{"compound": "ScOI", "space_group": "R-3m, rhombohedral", "method": "r2SCAN+rVV10", "ρ [g cm⁻³]": 5.11, "formation energy with respect to competing phases [meV atom⁻¹]": 95, "cohesive energy of the solid [eV/atom]": 5.58}
{"compound": "strontium tantalum nitride Sr2Ta3N6", "space_group": "C2/m, monoclinic", "method": "DFT-PBE", "ρ [g cm⁻³]": 8.62, "formation energy with respect to competing phases [meV atom⁻¹]": 38, "cohesive energy of the solid [eV/atom]": 6.46, "Fermi-level density of states [per eV per atom]": 0.23}
{"compound": "thorium uranium fluoride ThUF9", "space_group": "P422, tetragonal", "method": "r2SCAN+U", "ρ [g cm⁻³]": 7.70, "formation energy with respect to competing phases [meV atom⁻¹]": 61}
{"compound": "potassium magnesium iodide KMgI3", "space_group": "R-3, rhombohedral", "method": "r2SCAN+rVV10", "ρ [g cm⁻³]": 3.76, "formation energy with respect to competing phases [meV atom⁻¹]": 50, "cohesive energy of the solid [eV/atom]": 2.78}
{"compound": "rubidium thallium chloride RbTl4Cl5", "space_group": "P21, monoclinic", "method": "DFT (r2SCAN)", "ρ [g cm⁻³]": 5.53, "formation energy with respect to competing phases [meV atom⁻¹]": 32, "cohesive energy of the solid [eV/atom]": 2.91}
{"compound": "V20B6C3", "space_group": "Amm2, orthorhombic", "method": "DFT (r2SCAN)", "ρ [g cm⁻³]": 5.97, "formation energy with respect to competing phases [meV atom⁻¹]": 86, "cohesive energy of the solid [eV/atom]": 5.79, "Fermi-level density of states [per eV per atom]": 0.67}
{"compound": "PdTeBrCl", "space_group": "P-1", "method": "r2SCAN+rVV10", "ρ [g cm⁻³]": 5.69, "formation energy with respect to competing phases [meV atom⁻¹]": 4, "cohesive energy of the solid [eV/atom]": 2.98}
{"compound": "ScTa2CoB4", "space_group": "Immm", "method": "DFT (r2SCAN)", "ρ [g cm⁻³]": 9.18, "cohesive energy of the solid [eV/atom]": 6.65, "Fermi-level density of states [per eV per atom]": 0.37}
{"compound": "beta-Fe2O(PO4)", "method": "DFT-PBE", "ρ [g cm⁻³]": 4.03, "formation energy with respect to competing phases [meV atom⁻¹]": -11, "cohesive energy of the solid [eV/atom]": 5.27, "Fermi-level density of states [per eV per atom]": 0.12, "expt.": "Fe2O(PO4) (α, Pnma): density = 4.039 g/cm³ (single crystal)"}
{"compound": "sodium silver oxide NaAgO2", "space_group": "C2/m, monoclinic", "method": "DFT (r2SCAN)", "ρ [g cm⁻³]": 5.23, "cohesive energy of the solid [eV/atom]": 3.20}
{"compound": "copper phosphide Cu3P", "space_group": "Pm-3m, cubic", "method": "DFT (r2SCAN)", "ρ [g cm⁻³]": 4.50, "formation energy with respect to competing phases [meV atom⁻¹]": 355, "cohesive energy of the solid [eV/atom]": 3.50, "expt.": "Cu3P (P63cm): density = 7.147 g/cm³"}
{"compound": "NaWO3", "space_group": "Pm-3m", "method": "r2SCAN+rVV10", "ρ [g cm⁻³]": 7.31, "cohesive energy of the solid [eV/atom]": 5.94, "Fermi-level density of states [per eV per atom]": 0.19}
{"compound": "cesium lithium gallium fluoride Cs2LiGaF6", "space_group": "R3m, rhombohedral", "method": "DFT (r2SCAN)", "ρ [g cm⁻³]": 4.75, "formation energy with respect to competing phases [meV atom⁻¹]": 52, "cohesive energy of the solid [eV/atom]": 4.14}
{"compound": "eta-TiNi3", "space_group": "P63/mmc, hexagonal", "system": "non-spin-polarized", "method": "DFT (r2SCAN)", "ρ [g cm⁻³]": 8.17, "cohesive energy of the solid [eV/atom]": 5.13, "Fermi-level density of states [per eV per atom]": 0.17}
{"compound": "copper nickel oxide CuNi2O3", "space_group": "C2/m, monoclinic", "method": "DFT (r2SCAN)", "ρ [g cm⁻³]": 6.85, "cohesive energy of the solid [eV/atom]": 4.61}
{"compound": "rubidium barium bromide RbBaBr3", "space_group": "Pnma, orthorhombic", "method": "DFT (r2SCAN)", "ρ [g cm⁻³]": 3.96, "cohesive energy of the solid [eV/atom]": 3.67}